Computed values

Q: What does r²SCAN+rVV10 give for CsAgBiCl6 in C2?
A: The energy separation to the next valence band of the same spin is 0.18 eV.

Q: What does r²SCAN+U give for PaCoPbO<sub>5</sub> in C2/c, no. 15?
A: The energy separation to the next valence band of the same spin is 0.27 eV.